Fe5Ni4 (space group I4/mmm) was studied in PBEsol, where its plasma energy (carriers by spin, majority) equals 4.9 eV, its states at Fermi level (carriers by spin, majority) equals 0.16 per eV per atom, its electron phonon coupling lambda (carriers by spin, majority) equals 0.078, its transport electron phonon coupling (carriers by spin, majority) equals 0.075, its plasma energy (carriers by spin, minority) equals 2.0 eV and its states at Fermi level (carriers by spin, minority) equals 0.81 per eV per atom.
β′-AgZn was studied in r2SCAN, where its plasma energy equals 9.7 eV, its root mean square Fermi speed equals 1.54 ×10⁶ m/s, its states of both spins at Fermi level equals 0.23 per eV per atom, its electron phonon coupling lambda equals 0.40, its transport electron phonon coupling equals 0.43 and its phonon energy below which half of the transport coupling lies equals 8.1 meV.
CaMg2Au4 (space group I4/mmm) was studied in r2SCAN, where its plasma energy (a) equals 5.6 eV and its plasma energy (c) equals 5.1 eV.
Within r2SCAN, CaNiGe (space group P4/nmm) is found to have a plasma energy of 4.2 eV, a root mean square Fermi speed of 0.43 ×10⁶ m/s, a states of both spins at Fermi level of 0.72 per eV per atom, an electron phonon coupling lambda of 0.51, a transport electron phonon coupling of 0.56 and a phonon energy below which half of the transport coupling lies of 11 meV.